O4Y2Zn (I4/mmm); r2SCAN; unit cell volume 175.8 Å³; number of atoms in the cell 14
In3GaSe4 (Pm); PET-OMat-S+D3(BJ) (machine-learned potential); unit cell volume (8 atoms) 224.1 Å³; volume per atom 28.02 Å³
Sn7Si2C3 (Cm); MACE-MPA-0 (machine-learned potential); unit cell volume 539.5 Å³; number of atoms in the cell 24; volume per atom 22.48 Å³
CaTaVO6 (Cm); HSE06; unit cell volume 234.5 Å³; number of atoms in the cell 18; volume per atom 13.03 Å³
LaRuNiP2 (I-4m2); r2SCAN-L; unit cell volume (Z = 2) 171.5 Å³
InPtSi2 (Cmce); r2SCAN; unit cell volume 589.8 Å³; number of atoms in the cell 32
R-niobium(V) oxide; PET-OMat-S (machine-learned potential); unit cell volume 205.7 Å³; number of formula units Z 2
ScHfIrRh (F-43m); mBEEF; unit cell volume 266.9 Å³; number of atoms in the cell 16
H6NaPrRu (P42/mmc); GAM; unit cell volume 202.4 Å³; number of formula units Z 2
Ba2PaP3 (C2/m); r2SCAN+rVV10; unit cell volume (24 atoms) 712.6 Å³
AgH8InTl4 (Cmmm); LDA; unit cell volume (Z = 2) 459.8 Å³
ordered PbGe0.5Sn0.5 (R3m); PET-MAD-S 1.6 (machine-learned potential); unit cell volume (hexagonal axes) 425.3 Å³; number of atoms in the cell 12; volume per atom 35.44 Å³
ordered MoGe0.25Sn0.75 (P-6m2); HSE06; unit cell volume (8 atoms) 142.2 Å³
As4Hf3NiPd3 (Pm); r2SCAN; unit cell volume 191.0 Å³; number of formula units Z 1
HfLa2O7Zr (Cm); r2SCAN+D3(BJ)-ATM; unit cell volume (Z = 2) 396.3 Å³; volume per atom 18.01 Å³
tr3-calcium disilicide; r2SCAN; unit cell volume (hexagonal axes) 202.5 Å³; number of atoms in the cell 9